Computed values

lanthanum gold gallium selenide La₂AuGaSe₅ in No. 36 / r2SCAN+rVV10 shifted to the HSE06 gap / theoretical excess of the optical onset over the energy gap: 0.37 eV / direct optical absorption onset E_onset at 10 μm⁻¹: 2.48 eV / direct contribution to the absorption coefficient at 589 nm: 4.9 per μm / ideal solar cell efficiency η (thickness L = 0.5 μm, direct absorption): 23.9 %
potassium mercury tin selenide K₂HgSnSe₄ in No. 121 / HSE06+D3 / theoretical smallest direct gap: 2.58 eV / bandgap calculated with spin–orbit coupling (SOC): 2.41 eV / density ρ: 5.54 g/cm3 / formation energy ΔE_cp relative to the most competing phases: -31 meV per atom [measured: K2HgSnSe4 (tetragonal): band gap 2.01 eV, density 5.256 g/cm³ (calculated from X-ray cell)]
La3BS6 in Cmc21 / DFT-r2SCAN / phonon contribution to the Helmholtz free energy (T = 50 K): 41 meV per atom / phonon contribution to the Helmholtz free energy (T = 100 K): 37 meV per atom / phonon contribution to the Helmholtz free energy (T = 200 K): 21 meV per atom / phonon contribution to the Helmholtz free energy (T = 298 K): -5 meV per atom / phonon contribution to the Helmholtz free energy (T = 600 K): -127 meV per atom / phonon contribution to the Helmholtz free energy (T = 1000 K): -346 meV per atom
MoO(PO₄) in No. 85, calculated at 300 K / r2SCAN+U+rVV10 / median v_g of heat-carrying phonons along the κ_max direction: 2.7 km s⁻¹ / median phonon scattering time for heat-carrying modes in the direction of best heat conduction: 14 ps
MgPdF₆(011̄2)/BAs(110) junction / r2SCAN+rVV10 / W_sep: 2.23 J/m^2 / minimum interfacial distance: 1.33 angstrom / interface dipole barrier: 2.97 eV
C₁₃H₁₀N₄O₅ in No. 5 / rVV10 / E_form: -0.21 eV per atom
Zr8Bi in I4/mmm / DFT-PBEsol / C33: 111.6 GPa / C44: 66.18 GPa / ν (Hill average): 0.351 / longitudinal sound speed in the polycrystalline material: 4.287 km s⁻¹ / polycrystalline transverse sound velocity: 2.054 km s⁻¹ / Debye temperature from elastic wave velocities: 244.1 K
Gd(C₂O₄)Cl·3H₂O in No. 14 / r2SCAN+rVV10 / volume: 10.4 Å^3/atom
EuUI6 in C2/c / r2SCAN+rVV10 / E_form: -1.38 eV per atom
barium rhodium phosphide BaRh₅P₃ in No. 129 / DFT-r2SCAN / theoretical VBM–CBM gap: 0.00 eV
copper antimonide CuSb₂ in No. 58 / DFT-r2SCAN / compression modulus: 75 GPa
C₈H₁₀FeO₄ in No. 2 / r2SCAN+rVV10 shifted to the HSE06 gap / theoretical excess of the optical onset over the energy gap: 0.00 eV
AgGaSiO5 in P1 / DFT-r2SCAN / theoretical VBM–CBM gap: 0.00 eV
TiAg₂In intermetallic in No. 216 / PET-OMAD-S (machine-learned potential) (remark: without LO-TO splitting) / highest optical phonon frequency at Γ: 206 1/cm
yttrium tin carbide Y₅Sn₃C in No. 193 / DFT-r2SCAN / theoretical VBM–CBM gap: 0.00 eV
C6H5O3PSn in Cc, electrons / HSE06 + SOC / (S²σ/τ)_max at T = 300 K: 14 ×10¹⁰ W/(m K² s) / (S²σ/τ)_max at T = 600 K: 20 ×10¹⁰ W/(m K² s) / (S²σ/τ)_max at T = 900 K: 19 ×10¹⁰ W/(m K² s)
C₁₆H₁₅BrN₂O₂ in No. 4 / r2SCAN+rVV10 / average Bader volume per C atom: 9.8 Å^3 / average Bader volume per H atom: 5.9 Å^3 / average Bader volume per O atom: 14.7 Å^3 / average Bader volume per N atom: 14.6 Å^3 / average Bader volume per Br atom: 33.9 Å^3
Ti3NbO8 in Cmc21 / r2SCAN+U / first-neighbor distance r(Nb–O): 1.89 angstrom / first-neighbor distance r(Ti–O): 1.92 angstrom
indium gallium antimonide InGa₄Sb₅ in No. 44 / DFT-HSE06 / theoretical VBM–CBM gap: 0.55 eV
In₃TeCl₇ in No. 8 / r2SCAN+rVV10 / monolayer thickness t (top to bottom atomic plane): 3.36 angstrom / monolayer strain on release from the crystal: 0.0 % / layer-to-layer distance in the crystal: 6.15 angstrom / min. interlayer contact length: 3.59 angstrom
Cs2NaInCl6 in Fm-3m / DFT-r2SCAN / frequency of the lowest Γ-point optical mode (negative values denote imaginary frequencies): 40.40 1/cm
RhPdNi2Ge2 in P4mm, -0.75% uniaxial strain along [100] / DFT-r2SCAN / lattice parameter c: 6.250 angstrom / density ρ: 9.923 g/cm3 / average nearest-neighbor distance ⟨d_NN⟩: 2.389 angstrom / shortest Ge nearest-neighbour distance: 2.360 angstrom / distance from germanium to the furthest atom in its first coordination sphere: 2.604 angstrom / average Poisson strain: 0.303 %
IrH2Br6 in C2/c / r2SCAN+rVV10 / E_hull: 46 meV per atom / cohesion energy: 2.59 eV per atom / density ρ: 4.89 g/cm3 / energy of formation including the spin-orbit interaction: -0.251 eV per atom
Ta3Sb(PO4)6 in R3 / DFT-r2SCAN / C15: 2.8 GPa
Sr4N2IBr in R-3m / r2SCAN+rVV10 / splitting of the top two valence bands: 0.00 eV
YCo₂GeSi in No. 107 / DFT-r2SCAN / elastic shear modulus: 96.5 GPa / modulus of elasticity in tension: 238 GPa / ν: 0.23 / density ρ: 6.83 g/cm3 / modulus of hydrostatic compression: 148 GPa / elastic anisotropy (universal index): 0.20
C5H4N2O3S2 in P-1 / HSE06+D3 / average electron effective mass: 2.49 m0
magnesium scandium sulfide thiospinel / DFT-r2SCAN / maximum polar-mode LO frequency ω_LO: 415 1/cm
potassium praseodymium oxide KPrO₂ in No. 166, electrons as charge carriers / r2SCAN + SOC / (S²σ/τ)_max at T = 300 K: 12 ×10¹⁰ W/(m K² s) / (S²σ/τ)_max at T = 600 K: 32 ×10¹⁰ W/(m K² s) / (S²σ/τ)_max at T = 900 K: 58 ×10¹⁰ W/(m K² s)
Hf₃STe₅ in No. 156 / rVV10 / electronic density of states near the Fermi level (within about 0.2 eV): 0.255 states/eV per atom / G_VRH: 19.16 GPa / VRH Young's modulus: 47.43 GPa / C11: 78.48 GPa / C12: 16.33 GPa / C13: 13.59 GPa
LaAsS₃ in No. 11 / DFT-r2SCAN / first-neighbor distance r(As–S): 2.23 angstrom / first-neighbor distance r(La–S): 2.97 angstrom
Pm₂GeCl₂ in No. 166 / r2SCAN+rVV10 (remark: 4f levels left out) / E_hull: 5 meV per atom / density ρ: 5.11 g/cm3